Calculated properties

crystal  symmetry  functional  remark  result
K2NpPuBr8  P-1  r2SCAN+U  -  magnitude of m_s(Np) with SOC 3.63 μ_B; magnitude of m_s(Pu) with SOC 4.63 μ_B; total spin magnetization with SOC 8.74 μB per formula unit
FeSn3Te  Pm-3m  r2SCAN+rVV10  -  energy above the ground-state hull 182 meV per atom; E_coh 3.50 eV/atom; ρ_calc 7.38 g/cm3; formation energy with SOC 0.073 eV/atom
K4LiPu3O12  Im-3m  DFT-r2SCAN  -  energy above the ground-state hull 0.0 meV per atom; E_coh 4.93 eV/atom; ρ_calc 5.96 g/cm3; formation energy with SOC -2.565 eV/atom
SrCu10O6  Pnna  r2SCAN+U  -  elastic shear modulus 11 GPa; E-modulus 30 GPa
Sr2Pt3GaAl4  P-4m2  DFT-r2SCAN  -  (ρλ)_max (worst transport axis) 36.5 ×10⁻¹⁶ Ω m²
NdAc3Be4O10  P1  DFT-r2SCAN  without LO-TO splitting  top zone-centre optical mode 855 1/cm
LiLa2ThS5  Cmc21  DFT-r2SCAN  -  S 3p PDOS per atom integrated over occupied states 4.6; DOS-weighted average of E − E_F over occupied S 3p states -4.26 eV
Co6RhIr  P-6m2  DFT-r2SCAN  -  elastic shear modulus 86.0 GPa; E-modulus 231 GPa; ν 0.34; ρ_calc 11.5 g/cm3; bulk modulus (K) 241 GPa; universal anisotropy 0.31
Al2SSe2  I41md  DFT (LDA)  -  hole eff. mass (directional harmonic avg.) 0.454 m_0
Li3In2(PO4)3  R-3  r2SCAN shifted to the HSE06 gap  -  index of refraction at 589 nm for light polarized perpendicular to the c-axis 1.62; n (E ∥ c, λ = 589 nm) 1.61
NaTlCa2Cl8  P2/m  r2SCAN+rVV10 shifted to the HSE06 gap  -  absorption threshold for vertical transitions at α = 1 μm⁻¹ 3.41 eV; calculated energy difference ΔE (absorption onset minus band gap) 0.16 eV; absorption threshold for vertical transitions at α = 10 μm⁻¹ 3.61 eV; optical absorption coefficient for vertical transitions at a wavelength of 589 nm 0.00 per μm; η_max of an ideal 0.5 μm thick solar cell (direct transitions only) 1.6 %
Ti2AgAl3  P3m1  DFT-HSE06  -  minimum optical phonon frequency ω_min at the Γ point (imaginary modes negative) 58.79 1/cm
La4CoRu3Si4  P-4m2  DFT-r2SCAN  -  mean La Bader volume 26.0 Å³; mean Co Bader volume 14.0 Å³; mean Ru Bader volume 18.6 Å³; mean Si Bader volume 20.1 Å³
MnRhTiO6  P-31c  r2SCAN+U  -  elastic shear modulus 121 GPa; E-modulus 307 GPa; ν 0.27; ρ_calc 5.67 g/cm3; bulk modulus (K) 217 GPa; universal anisotropy 0.41
C10H12O4  P21/c  DFT-HSE06  -  calculated minimum direct band gap 7.05 eV; calculated E_g (with SOC) 6.99 eV
AgBi2ScS5  Cmc21  DFT-r2SCAN  -  Ag 4d PDOS per atom integrated over occupied states 9.8; occupied Ag 4d band centre relative to the VBM -3.32 eV; Bi 6s PDOS per atom integrated over occupied states 1.9; occupied Bi 6s band centre relative to the VBM -10.56 eV; Bi 6p PDOS per atom integrated over occupied states 2.2; Sc 3d PDOS per atom integrated over occupied states 1.6